DFT results

| Compound | Space group | System | Method | Result |
|---|---|---|---|---|
| stibnite antimony trisulfide | Pnma | electrons in the conduction band | HSE06 + spin-orbit coupling | max. power factor/τ (T = 300 K) 12 ×10¹⁰ W/(m K² s); max. power factor/τ (T = 600 K) 23 ×10¹⁰ W/(m K² s); max. power factor/τ (T = 900 K) 31 ×10¹⁰ W/(m K² s) |
| Pd5B | Cm | - | r²SCAN | elastic stiffness constant C44 35.9 GPa; elastic stiffness constant C55 58.1 GPa; elastic stiffness constant C66 42.7 GPa; elastic stiffness constant C15 -8.2 GPa; elastic stiffness constant C25 -20.6 GPa; elastic stiffness constant C35 13.3 GPa |